Simulation summary

compound & symmetry & system & functional & result \\
\hline
Ce1 F6 Na1 V1 & P$\bar{3}$1c, #163 & - & r²SCAN+U & E above hull 113 meV/atom; theoretical density 4.14 g cm⁻³ \\
N1 O4 Y1 & Pcca, #54 & - & r²SCAN+rVV10 and r²SCAN & frequency of the most intense Raman mode 1064 cm-1; area percentage of the strongest Raman peak 23; Raman scattering efficiency of the most intense mode 160 ×10⁻⁹ per cm per sr; combined scattering efficiency of all Raman-active modes 680 ×10⁻⁹ per cm per sr; average high-frequency dielectric constant ε$_∞$ 3.32 \\
Cu3 Fe2 Mg1 O8 & R$\bar{3}$m, #166 & calculated at 300 K & r²SCAN+U & median mean free path (MFP) of heat-conducting phonons 38 nm; median group velocity of heat-carrying phonons 3.7 km/s; median τ of heat-carrying phonons 8.8 ps \\
Al2 Au8 V1 & Cm, #8 & - & DFT (r2SCAN) & V-site V$_{zz}$ -2.47 ×10²¹ V/m²; magnitude of e²qQ/h at the V site 3.10 MHz; highest NQR transition frequency for V 0.661 MHz; Al-site V$_{zz}$ -1.61 ×10²¹ V/m²; asymmetry parameter of the electric field gradient at Al 0.45 \\